Calculated properties

| crystal | symmetry | case | theory | remark | result |
|---|---|---|---|---|---|
| K2NiVS4 | Fddd | at 300 K | r²SCAN+rVV10 | - | median free path of the heat carriers 6.4 nm; median phonon group velocity (heat-carrying modes) 2.0 km/s; median relaxation time τ of the heat carriers 2.8 ps |
| silver telluride | P212121 | conduction electrons | HSE06 with spin–orbit coupling | - | Seebeck coefficient at 600 K and a carrier concentration of 1e+18 cm⁻³ -11 μV/K; Seebeck coefficient at 600 K and a carrier concentration of 1e+19 cm⁻³ -32 μV/K; Seebeck coefficient at 600 K and a carrier concentration of 1e+20 cm⁻³ -42 μV/K |
| matlockite-type barium fluorochloride | P4/nmm | at T = 300 K | DFT-r2SCAN | - | phononic part of the thermal conductivity 2.9 W/mK; isotopically pure κph 2.9 W/mK; κL at 100 nm grain size 2.3 W/mK; lattice thermal diffusivity (D_lat) 1.7 mm²/s; ρc_v 1.68 MJ/(m³ K); anharmonic phonon line width in % of frequency (heat-capacity-weighted average) 2.5 |
| thortveitite-type Sc2Ge2O7 | C2/m | at 9 GPa | DFT-HSE06 | - | theoretical smallest direct gap 6.682 eV; median optical transition energy 11.62 eV |
| Ni2AuSi4 | R-3m | - | DFT-r2SCAN | - | shear modulus 59.9 GPa; elastic modulus 160 GPa; ν 0.34; density 7.23 g/cm3; incompressibility K 162 GPa; A^U 1.4 |
| Pd5Ag4Zn | P4/mmm | (110) facet, slab thickness = 8.0 Å | DFT-r2SCAN | - | nearest-neighbor distance averaged over all atoms 2.713 Å; vertical distance between the film's topmost and bottommost nuclei 6.345 Å; shortest interatomic distance 2.544 Å |
| Mg30NiCoO32 | P4/mmm | - | DFT-HSE06 | - | max abs(m) in Co atomic spheres 2.62 μB; max abs(m) in Ni atomic spheres 1.71 μB |
| BaMg3TiN4 | Cm | nitrogen vacancy, on the 2a site, fractional coordinates 0.62, 0, 0.37 | r²SCAN with HSE06 band edges | further charges may be stable | 300 K emission peak width (FWHM) for capture of a CBM electron by the +2 charge state 0.45 eV |
| Ca2LaCu2Al7 | R-3m | - | DFT-r2SCAN | - | electron occupation of the 3p subshell per aluminum atom 2.5; occupied Al 3p band center relative to the Fermi level -2.99 eV |
| Ag2HgGeSeS3 | Cm | - | DFT-r2SCAN | - | electric field gradient Vzz at Se -28.3 ×10²¹ V/m²; ηQ(Se) 0.95 |
| Ta4RuCo4Ni | P4/mmm | - | PET-OMat-S (machine-learned potential) | - | elastic stiffness coefficient c44 73.96 GPa; Poisson's ratio (Hill) 0.371; longitudinal wave velocity of the polycrystalline aggregate 4.649 km/s; transverse elastic wave velocity in the polycrystal 2.106 km/s; θD from the mean sound velocity 293.2 K |
| Ti3VO8 | C222 | - | r²SCAN+U | - | density 3.90 g/cm3 |
| CsAgIrCl6 | P312 | - | DFT-r2SCAN | - | site-averaged Ir spin moment (incl. induced contributions) 0.99 μB |
| Y2CuSn | Amm2 | - | DFT-r2SCAN | - | real part ε1 of the complex permittivity for 633 nm light -2.4; imaginary permittivity ε″ at 633 nm 16 |
| C5H7N3OS2 | P-1 | - | r²SCAN+rVV10 | - | shear modulus 8.2 GPa; elastic modulus 21.0 GPa; ν 0.28; density 1.71 g/cm3; incompressibility K 14.3 GPa; A^U 3.6 |
| spodiosite-type Ca2(PO4)Cl | - | - | DFT-HSE06 | - | theoretical band gap Eg 7.01 eV |
| KTP-type RbSc(AsO4)F | - | - | DFT-r2SCAN | - | E_f -2.66 eV per atom |
| CrWN2 | Cm | (001)-plane biaxial strain: -0.75% | DFT (LDA) | - | density of states within about 0.4 eV of the Fermi energy 0.575 states/eV per atom; largest on-site spin moment 1.749 μB |
| Cu2WO4 | P-1 | oxygen vacancy, 2i site at (0.49, 0.45, 0.66), under the growth conditions most favorable for the defect | r²SCAN with HSE06 band edges | further charges may be stable | formation energy (EF = Eg/2) 2.85 eV |
| Ca2Cu3Al9 | C2/c | - | DFT-r2SCAN | - | N_3d(EF) of Ca in states/(eV·Ca atom) 0.44; N_3d(EF) of Cu in states/(eV·Cu atom) 0.14; N_3p(EF) of Al in states/(eV·Al atom) 0.27 |
| Pd3Cu2Si | Cmmm | - | DFT-r2SCAN | - | average atomic basin volume of palladium from Bader analysis 15.6 Å³; average atomic basin volume of copper from Bader analysis 11.2 Å³; average atomic basin volume of silicon from Bader analysis 10.4 Å³ |
| MgIr5Al4 | P4/mmm | - | DFT-r2SCAN | metallic, and in good metals electrons carry most of the heat | B/G ratio 1.67; longitudinal wave velocity 5.51 km/s; shear wave velocity 3.18 km/s; mean sound speed 3.53 km/s; TD 440 K; lower limit of lattice thermal conductivity 1.2 W/mK |
| amorphous Al2O3 | - | interstitial Ni | DFT-HSE06 | this method failed its lab check; a learned potential made the glass | standard deviation of the (+2/+1) charge transition level above the VBM across sites 0.32 eV; standard deviation of the (+1/0) charge transition level above the VBM across sites 0.28 eV |
| Au2PdAl | Cmcm | - | DFT-r2SCAN | - | unscreened plasma frequency 6.01 eV; √⟨v_F²⟩ 8.70 ×10⁵ m/s; electrical resistivity times electron MFP 12.3 ×10⁻¹⁶ Ω m²; ħω_p,min 5.56 eV; largest principal plasma frequency 6.47 eV; product of bulk resistivity and mean free path (ρ0λ) along the optimal axis 11.4 ×10⁻¹⁶ Ω m² |